Computed values

Formula; Space group; Theory; Calculated VBM–CBM gap [eV]
Na₅YW₄O₁₆; I4₁/a; HSE06; 6.19